DFT results

Cl2 F2 K2 Mg1 [#139] / DFT-r2SCAN / formation energy: -2.8 eV per atom